Simulation summary

HSE run on I-42d CuGaSe2(103) on I-42d CuInSe2(103), fit 2 (remark: not checked against measurements) finished: valence-band offset (CuGaSe2 minus CuInSe2) = -0.02 eV, conduction-band offset (CuGaSe2 minus CuInSe2) = 0.61 eV
r²SCAN run on AgAu3Zn8 in Fmmm finished: Ag 4d partial density of states at the Fermi level per eV per Ag atom = 0.032, Au 5d partial density of states at the Fermi level per eV per Au atom = 0.053, Zn 3d partial density of states at the Fermi level per eV per Zn atom = 0.006
r2SCAN, Reuss's bound at 300 K run on Th3N4 in R-3m finished: r2SCAN Reuss-averaged bulk modulus at room temperature = 142.0 GPa
r²SCAN run on Mg4ZrAg5 in P4/mmm finished: magnetic moment = 0.08 Bohr magnetons per atom
HSE run on Th2C2S in C2/c finished: calculated VBM–CBM gap = 0.00 eV
r2SCAN shifted to the HSE06 gap run on RbPmF4 in Pnma (remark: 4f levels left out) finished: absorption threshold for vertical transitions at α = 1 μm⁻¹ = 9.32 eV, calculated absorption onset energy minus bandgap = 0.16 eV, absorption threshold for vertical transitions at α = 10 μm⁻¹ = 10.02 eV, linear absorption coefficient (direct transitions, 589 nm) = 0.00 per μm, ideal solar cell efficiency for a 0.5 μm thick absorber with direct absorption only = 0.0 %
r²SCAN run on Y2Ni2Ga in Cmmm finished: interband ε2 at 0.5 eV = 64, interband ε2 at 0.75 eV = 41, interband ε2 at 1 eV = 29, interband ε2 at 1.25 eV = 24, interband ε2 at 1.5 eV = 23, interband ε2 at 2 eV = 17
r2SCAN+rVV10 run on Ta4MoS8 in P-3m1 finished: D(EF) with spin-orbit interaction = 0.44 per eV per atom